Computed values

Q: What does r2SCAN+rVV10 give for CsRbTiSe2S (space group C2/m)?
A: The mean Bader charge (Cs) is 0.81 e, the mean Bader charge (Rb) is 0.82 e, the mean Bader charge (Ti) is 1.71 e, the mean Bader charge (Se) is -1.09 e and the mean Bader charge (S) is -1.15 e.

Task: estimate the DFT-r2SCAN result for yttrium palladium silicide (Y3PdSi3) (space group C2/m).
Answer: mean Bader charge (Y) 1.58 e, mean Bader charge (Pd) -1.08 e and mean Bader charge (Si) -1.22 e

Q: What does r2SCAN+rVV10 give for C12H13ClN2O4 (space group P21)?
A: The mean Bader charge (C) is 0.33 e, the mean Bader charge (H) is 0.32 e, the mean Bader charge (O) is -1.26 e, the mean Bader charge (N) is -1.36 e and the mean Bader charge (Cl) is -0.28 e.

Task: estimate the r2SCAN+rVV10 result for ErTlP2Se6 (space group P21).
Answer: mean Bader charge (Tl) 0.60 e, mean Bader charge (Er) 1.90 e, mean Bader charge (P) 0.42 e and mean Bader charge (Se) -0.56 e

Q: What does DFT-r2SCAN give for hafnium iron boride (Hf2FeB2) (space group Cmmm)?
A: The mean Bader charge (Hf) is 1.58 e, the mean Bader charge (Fe) is -0.83 e and the mean Bader charge (B) is -1.16 e.

Q: What does DFT-r2SCAN give for the V-Cr-Ni-Pt compound VCrNiPt (space group Pmmm)?
A: The mean Bader charge (V) is 1.06 e, the mean Bader charge (Cr) is 0.70 e, the mean Bader charge (Ni) is -0.34 e and the mean Bader charge (Pt) is -1.41 e.

Task: estimate the r2SCAN+rVV10 result for the Cd-Bi compound CdBi2 (space group I4/mmm).
Answer: mean Bader charge (Cd) 0.15 e and mean Bader charge (Bi) -0.07 e

Task: estimate the DFT-r2SCAN result for Y4Mg5Co2 (space group P2/m).
Answer: mean Bader charge (Y) 1.27 e, mean Bader charge (Mg) -0.07 e and mean Bader charge (Co) -2.37 e

Q: What does r2SCAN+rVV10 give for silver lead fluoride (Ag2PbF6) (space group P-1)?
A: The mean Bader charge (Ag) is 1.24 e, the mean Bader charge (Pb) is 1.66 e and the mean Bader charge (F) is -0.69 e.

Q: What does DFT-r2SCAN give for BaO3 (space group Aea2)?
A: The mean Bader charge (Ba) is 1.64 e and the mean Bader charge (O) is -0.55 e.

Q: What does r2SCAN+rVV10 give for C5H5NO5S (space group P212121)?
A: The mean Bader charge (C) is 0.61 e, the mean Bader charge (H) is 0.14 e, the mean Bader charge (O) is -1.26 e, the mean Bader charge (N) is -1.24 e and the mean Bader charge (S) is 3.80 e.

Task: estimate the DFT-r2SCAN result for lanthanum platinum silicide (LaPt4Si12) (space group Im-3).
Answer: mean Bader charge (La) 1.63 e, mean Bader charge (Pt) -1.75 e and mean Bader charge (Si) 0.45 e

Q: What does r2SCAN+U give for BaSrCaFeO6 (space group F-43m)?
A: The mean Bader charge (Ba) is 1.58 e, the mean Bader charge (Sr) is 1.65 e, the mean Bader charge (Ca) is 1.54 e, the mean Bader charge (Fe) is 2.03 e and the mean Bader charge (O) is -1.13 e.

Q: What does DFT-r2SCAN give for Sc3Ir (space group Cmcm)?
A: The mean Bader charge (Ir) is -3.20 e.

Task: estimate the r2SCAN+rVV10 result for barium arsenide (BaAs) (space group C2/m).
Answer: mean Bader charge (Ba) 1.26 e and mean Bader charge (As) -1.26 e

Q: What does DFT-r2SCAN give for the La-Mg-In-Sn compound LaMg2InSn (space group I4mm)?
A: The mean Bader charge (La) is 1.41 e, the mean Bader charge (Mg) is 1.43 e, the mean Bader charge (In) is -2.10 e and the mean Bader charge (Sn) is -2.16 e.

Q: What does DFT-r2SCAN give for HfRh3Ge2 (space group P63/mmc)?
A: The mean Bader charge (Hf) is 1.85 e, the mean Bader charge (Rh) is -0.76 e and the mean Bader charge (Ge) is 0.22 e.

Q: What does DFT-r2SCAN give for CaLaAg2 (space group P4/mmm)?
A: The mean Bader charge (Ca) is 1.34 e, the mean Bader charge (La) is 1.30 e and the mean Bader charge (Ag) is -1.32 e.

Task: estimate the DFT-r2SCAN result for iridium tungsten oxide (IrWO6) (space group P21/c).
Answer: mean Bader charge (Ir) 2.48 e, mean Bader charge (W) 3.16 e and mean Bader charge (O) -0.94 e

Q: What does DFT-r2SCAN give for palladium platinum antimonide (PdPt3Sb8) (space group R-3)?
A: The mean Bader charge (Pd) is -0.53 e, the mean Bader charge (Pt) is -0.88 e and the mean Bader charge (Sb) is 0.40 e.

Q: What does DFT-r2SCAN give for the La-Y-Cu compound La2YCu9 (space group R-3m)?
A: The mean Bader charge (La) is 1.11 e, the mean Bader charge (Y) is 1.72 e and the mean Bader charge (Cu) is -0.44 e.

Task: estimate the DFT-r2SCAN result for La3Ni7Ru2 (space group R-3m).
Answer: mean Bader charge (La) 1.23 e, mean Bader charge (Ni) -0.42 e and mean Bader charge (Ru) -0.37 e

Task: estimate the r2SCAN+U result for Co2FeGeO6 (space group R3).
Answer: mean Bader charge (Co) 1.47 e, mean Bader charge (Fe) 1.93 e, mean Bader charge (Ge) 2.52 e and mean Bader charge (O) -1.23 e

Q: What does r2SCAN+U give for manganese hafnium tantalum oxide (Mn2HfTaO8) (space group Cmmm)?
A: The mean Bader charge (Mn) is 1.98 e, the mean Bader charge (Hf) is 2.72 e, the mean Bader charge (Ta) is 3.01 e and the mean Bader charge (O) is -1.21 e.